When MoNbO₄ in Cmmm is calculated with r2SCAN+U, the stiffness coefficient c11 is 488 GPa, the stiffness coefficient c12 is 25.3 GPa, the stiffness coefficient c13 is 209 GPa, the stiffness coefficient c22 is 406 GPa, the stiffness coefficient c23 is 122 GPa and the stiffness coefficient c33 is 428 GPa.

We ran r2SCAN on monoclinic calcium pyroniobate and found that its stiffness coefficient c44 is 41.4 GPa, its stiffness coefficient c55 is 66.4 GPa, its stiffness coefficient c66 is 91.6 GPa, its stiffness coefficient c15 is -0.1 GPa, its stiffness coefficient c25 is -1.4 GPa and its stiffness coefficient c35 is -0.1 GPa.

When SnZnAu₁₄ in P4/mmm is calculated with r2SCAN, the stiffness coefficient c11 is 165 GPa, the stiffness coefficient c12 is 129 GPa, the stiffness coefficient c13 is 135 GPa, the stiffness coefficient c33 is 155 GPa, the stiffness coefficient c44 is 16.6 GPa and the stiffness coefficient c66 is 6.0 GPa.

When Sn₄In₃Mg₂ in C2/m is calculated with r2SCAN, the stiffness coefficient c44 is 24.2 GPa, the stiffness coefficient c55 is 16.9 GPa, the stiffness coefficient c66 is 16.3 GPa, the stiffness coefficient c15 is -3.4 GPa, the stiffness coefficient c25 is -7.7 GPa and the stiffness coefficient c35 is -11.3 GPa.

We ran r2SCAN+U on MnNa₂GeO₄ in Pc and found that its stiffness coefficient c46 is 0.0 GPa.

We ran r2SCAN on Lu₅Gd₃O₁₂ in P1 and found that its stiffness coefficient c11 is 250 GPa, its stiffness coefficient c12 is 105 GPa, its stiffness coefficient c13 is 105 GPa, its stiffness coefficient c22 is 246 GPa, its stiffness coefficient c23 is 109 GPa and its stiffness coefficient c33 is 249 GPa.

We ran r2SCAN on WVAsP in Pmn2₁ and found that its stiffness coefficient c11 is 223 GPa, its stiffness coefficient c12 is 96.1 GPa, its stiffness coefficient c13 is 100 GPa, its stiffness coefficient c22 is 260 GPa, its stiffness coefficient c23 is 123 GPa and its stiffness coefficient c33 is 311 GPa.

We ran r2SCAN+rVV10 on MnBi₄Se₇ in C2/m and found that its stiffness coefficient c44 is 11.4 GPa, its stiffness coefficient c55 is 21.9 GPa, its stiffness coefficient c66 is 36.3 GPa, its stiffness coefficient c15 is -0.8 GPa, its stiffness coefficient c25 is 1.2 GPa and its stiffness coefficient c35 is 2.1 GPa.

When ThB2O5 in C2/c is calculated with r2SCAN, the stiffness coefficient c46 is -4.1 GPa.

When Sr3Pt4Ge2 in C2/m is calculated with r2SCAN, the stiffness coefficient c44 is 31.4 GPa, the stiffness coefficient c55 is 23.0 GPa, the stiffness coefficient c66 is 13.7 GPa, the stiffness coefficient c15 is -6.3 GPa, the stiffness coefficient c25 is -14.7 GPa and the stiffness coefficient c35 is 4.7 GPa.

We ran r2SCAN+U on UFeBa₂O₆ in Fm3̄m and found that its stiffness coefficient c11 is 241 GPa, its stiffness coefficient c12 is 98.4 GPa and its stiffness coefficient c44 is 74.2 GPa.

When dipotassium manganate in Pnma is calculated with r2SCAN+U, the stiffness coefficient c44 is 5.8 GPa, the stiffness coefficient c55 is 18.2 GPa and the stiffness coefficient c66 is 16.5 GPa.